Simulation summary

r2SCAN+U predicts that triclinic PbVF₆ [P-1] has an energy above the convex hull of 2 meV atom⁻¹, a D_calc of 5.13 g/cm³ and a ΔHf (incl. SOC) of -2.814 eV atom⁻¹.
r2SCAN+rVV10 predicts that triclinic C₁₆H₁₆O₄S [P-1] has an energy above the convex hull of 193 meV atom⁻¹, an E_coh per atom of 4.96 eV atom⁻¹ and a D_calc of 1.49 g/cm³.
r2SCAN+U predicts that monoclinic LiMoP₂O₇ [P2₁] has an energy above the convex hull of 0.0 meV atom⁻¹ and a D_calc of 3.32 g/cm³.
DFT (r2SCAN) predicts that monoclinic Ag₃Mg₂RuO₆ [C2/m] has an energy above the convex hull of 24 meV atom⁻¹, an E_coh per atom of 4.30 eV atom⁻¹ and a D_calc of 6.74 g/cm³.
DFT (r2SCAN) gives NaSnVO5 [C2/c] an energy above the convex hull of 21 meV atom⁻¹, an E_coh per atom of 5.15 eV atom⁻¹, a D_calc of 4.29 g/cm³ and a ΔHf (incl. SOC) of -2.241 eV atom⁻¹.
DFT (r2SCAN) gives Cu2VO3(AsO4) [Cm] an energy above the convex hull of 10 meV atom⁻¹, an E_coh per atom of 4.70 eV atom⁻¹ and a D_calc of 4.37 g/cm³.
r2SCAN+U predicts that triclinic CdV₂(P₂O₇)₂ [P-1] has an energy above the convex hull of 0.0 meV atom⁻¹ and a D_calc of 3.73 g/cm³.
DFT (r2SCAN) gives K2NaAgF6 [Fm-3m] an energy above the convex hull of 0.0 meV atom⁻¹, an E_coh per atom of 3.44 eV atom⁻¹ and a D_calc of 3.50 g/cm³.
r2SCAN+rVV10 predicts that cubic Cs₂NaLuI₆ [Fm-3m] has an energy above the convex hull of 11 meV atom⁻¹, an E_coh per atom of 3.25 eV atom⁻¹, a D_calc of 4.69 g/cm³ and a ΔHf (incl. SOC) of -1.634 eV atom⁻¹.
r2SCAN+rVV10 gives monoclinic Cs₂PbBe₂Se₄ [C2/m] an energy above the convex hull of 53 meV atom⁻¹, an E_coh per atom of 3.60 eV atom⁻¹, a D_calc of 5.35 g/cm³ and a ΔHf (incl. SOC) of -0.993 eV atom⁻¹.
DFT (r2SCAN) predicts that monoclinic Mn(IO₃)₂ [P2₁] has an energy above the convex hull of 75 meV atom⁻¹, an E_coh per atom of 3.26 eV atom⁻¹, a D_calc of 4.84 g/cm³ and a ΔHf (incl. SOC) of -0.718 eV atom⁻¹. Experimentally, Mn(IO3)2 (hexagonal) has a density of 4.934 g/cm³ (single crystal, from lattice constants, X-ray diffraction). Experimentally, Mn(IO3)2 (phase not stated) has a formation enthalpy of -161.3 kcal/mol (298 K, solubility versus temperature).
DFT (r2SCAN) predicts that cubic KCdF₃ has an energy above the convex hull of 27 meV atom⁻¹, an E_coh per atom of 3.59 eV atom⁻¹ and a D_calc of 4.10 g/cm³.
r2SCAN+U gives trigonal SrInPuCl₆ [P-31c] an energy above the convex hull of 53 meV atom⁻¹ and a D_calc of 3.53 g/cm³.
r2SCAN+rVV10 predicts that monoclinic CsInSe₂ [C2/c] has an energy above the convex hull of 0.0 meV atom⁻¹, an E_coh per atom of 3.36 eV atom⁻¹ and a D_calc of 4.78 g/cm³.
r2SCAN+rVV10 predicts that triclinic C₁₆H₁₆N₂OS [P-1] has an energy above the convex hull of 155 meV atom⁻¹, an E_coh per atom of 5.00 eV atom⁻¹ and a D_calc of 1.35 g/cm³.
r2SCAN+rVV10 predicts that monoclinic C₆H₆AgN₃O₄ [P2₁/c] has an energy above the convex hull of 221 meV atom⁻¹, an E_coh per atom of 4.87 eV atom⁻¹ and a D_calc of 2.48 g/cm³.
r2SCAN+rVV10 predicts that orthorhombic C₂H₈Hg₃NSb₃Se₈ [Aem2] has an energy above the convex hull of 26 meV atom⁻¹, an E_coh per atom of 3.09 eV atom⁻¹, a D_calc of 5.41 g/cm³ and a ΔHf (incl. SOC) of -0.249 eV atom⁻¹.
r2SCAN+rVV10 gives monoclinic Tl₂UGeS₄ [P2/m] an energy above the convex hull of 58 meV atom⁻¹, an E_coh per atom of 4.28 eV atom⁻¹ and a D_calc of 6.94 g/cm³.
r2SCAN+rVV10 predicts that Cs2AgU2S6 [C2/m] has an energy above the convex hull of 43 meV atom⁻¹, an E_coh per atom of 4.68 eV atom⁻¹, a D_calc of 5.17 g/cm³ and a ΔHf (incl. SOC) of -1.489 eV atom⁻¹.
r2SCAN+rVV10 predicts that orthorhombic AlSAt [Pca2₁] has an energy above the convex hull of 0.0 meV atom⁻¹, a D_calc of 4.66 g/cm³ and a ΔHf (incl. SOC) of -0.863 eV atom⁻¹.
r2SCAN+rVV10 gives triclinic C₄H₁₄N₂O₇S₂Zn [P-1] an energy above the convex hull of 161 meV atom⁻¹, an E_coh per atom of 4.05 eV atom⁻¹ and a D_calc of 2.13 g/cm³.
r2SCAN+rVV10 gives tetragonal Ag₂GaAsSe₄ [I-4] an energy above the convex hull of 126 meV atom⁻¹, an E_coh per atom of 3.11 eV atom⁻¹ and a D_calc of 5.39 g/cm³.
DFT (r2SCAN) gives Ho(SeO3)F [P21/c] (remark: 4f levels left out) an energy above the convex hull of 0.0 meV atom⁻¹ and a D_calc of 6.50 g/cm³.
r2SCAN+rVV10 predicts that tetragonal CaY₂O₂ [I4/mmm] has an energy above the convex hull of 85 meV atom⁻¹, an E_coh per atom of 5.85 eV atom⁻¹ and a D_calc of 3.19 g/cm³.
r2SCAN+rVV10 predicts that triclinic C₁₂H₁₀Cu₃N₃₆O₂ [P-1] has an energy above the convex hull of 225 meV atom⁻¹, an E_coh per atom of 4.83 eV atom⁻¹ and a D_calc of 2.38 g/cm³.
r2SCAN+rVV10 predicts that monoclinic AcAgCl₄ [C2/m] has an energy above the convex hull of 89 meV atom⁻¹, an E_coh per atom of 4.15 eV atom⁻¹, a D_calc of 4.84 g/cm³ and a ΔHf (incl. SOC) of -2.105 eV atom⁻¹.
r2SCAN+U gives orthorhombic Pu(PO₄)F [Pnma] an energy above the convex hull of 0.0 meV atom⁻¹ and a D_calc of 6.29 g/cm³.
DFT (r2SCAN) predicts that KBaYB6O12 [R3] has an energy above the convex hull of 17 meV atom⁻¹, an E_coh per atom of 6.60 eV atom⁻¹ and a D_calc of 3.31 g/cm³.
r2SCAN+U predicts that rhombohedral Fe₂Cr(PO₄)₃ [R-3c] has an energy above the convex hull of 42 meV atom⁻¹ and a D_calc of 3.53 g/cm³.
DFT (r2SCAN) gives tetragonal CuAl₂AsSe₂ [I-4m2] an energy above the convex hull of 13 meV atom⁻¹, an E_coh per atom of 3.87 eV atom⁻¹ and a D_calc of 4.40 g/cm³.
r2SCAN+U gives trigonal KCdPuCl₆ [P-31c] an energy above the convex hull of 28 meV atom⁻¹ and a D_calc of 3.54 g/cm³.
DFT (r2SCAN) gives ScVN2 [P63/mmc] an energy above the convex hull of 70 meV atom⁻¹, an E_coh per atom of 6.27 eV atom⁻¹ and a D_calc of 5.31 g/cm³.